TM run on zirconium monogermanide (ZrGe) (P63/mmc) finished: unit-cell volume (Z = 2) = 79.39 Å³
DFT-r2SCAN run on CaSiN2 (I-42d) finished: unit-cell volume (16 atoms) = 192.3 Å³, volume per atom = 12.02 Å³
r2SCAN+rVV10 run on Al2 Cs1 Hg1 I8 (P-3) finished: unit-cell volume (12 atoms) = 503.9 Å³
DFT-r2SCAN run on 1T-niobium(IV) telluride finished: unit-cell volume = 85.92 Å³, number of formula units Z = 1, volume per atom = 28.64 Å³
vdW-DF3-opt2 run on Cd1 Ga2 In1 Zn2 (P4mm) finished: unit-cell volume (Z = 1) = 116.2 Å³
DFT-PBE run on La5 Sn4 (P63/mcm) finished: unit-cell volume (Z = 2) = 585.2 Å³
BEEF-vdW run on hcp Tc (P63/mmc) finished: unit-cell volume = 29.08 Å³, number of atoms in the cell = 2
DFT-r2SCAN run on InGa2Sb3 (Cmc21) finished: unit-cell volume (Z = 4) = 740.4 Å³, volume per atom = 30.85 Å³
DFT-r2SCAN run on L12 Ni3Sn finished: unit-cell volume (Z = 1) = 50.21 Å³, volume per atom = 12.55 Å³
SevenNet-0 (machine-learned potential) run on Ag1 F6 Li3 (R3) finished: unit-cell volume (hexagonal axes, 30 atoms) = 335.2 Å³
DFT-PBE run on zincblende zinc(II) oxide finished: unit-cell volume = 98.53 Å³, number of atoms in the cell = 8, volume per atom = 12.32 Å³
DFT-r2SCAN run on N9 Si4 Ta1 W2 (P3m1) finished: unit-cell volume = 167.8 Å³, number of atoms in the cell = 16, volume per atom = 10.49 Å³
vdW-DF2 run on monoclinic copper(II) oxide finished: unit-cell volume = 95.92 Å³, number of atoms in the cell = 8
r2SCAN+rVV10 run on Mo1 S2 Te2 W1 (Pm) finished: unit-cell volume = 264.5 Å³, number of formula units Z = 2
r2SCAN+rVV10 run on zincblende magnesium sulphide finished: unit-cell volume = 180.0 Å³, number of atoms in the cell = 8
r2SCAN+SOC run on Cl1 Hf1 S2 Tl1 (P21/m) finished: unit-cell volume = 265.5 Å³, number of atoms in the cell = 10
DFT-HSE06 run on Al2 Fe1 (Fmmm) finished: unit-cell volume = 376.0 Å³, number of formula units Z = 8
DFT-r2SCAN run on Ho2 Ni1 Pt7 (P4/mmm) finished: unit-cell volume = 325.0 Å³, number of atoms in the cell = 20
DFT-PBE run on Cr1 Ir3 (Pm-3m) finished: unit-cell volume (4 atoms) = 55.72 Å³
revTPSS run on Mg2 Pb1 S3 (P-3m1) finished: unit-cell volume (6 atoms) = 122.6 Å³
DFT-r2SCAN run on aluminium niobate (AlNbO4) (Cmcm) finished: unit-cell volume = 281.7 Å³, number of atoms in the cell = 24
DFT-r2SCAN run on copper(II) metasilicate (CuSiO3) (Pmma) finished: unit-cell volume (Z = 2) = 116.7 Å³
r2SCAN+rVV10 run on Pt2 Se6 Zr1 (C2/m) finished: unit-cell volume (Z = 2) = 413.8 Å³, volume per atom = 22.99 Å³
HSE03 run on ZnSnSSe (R-3m) finished: unit-cell volume (hexagonal axes) = 520.0 Å³, number of atoms in the cell = 24